Calculated properties

r²SCAN predicts that MgMn2Au4Al [#123] has a states at the Fermi level per eV per atom of its element (Mn 3d) of 0.36, a states at the Fermi level per eV per atom of its element (Au 5d) of 0.060 and a states at the Fermi level per eV per atom of its element (Al 3p) of 0.36.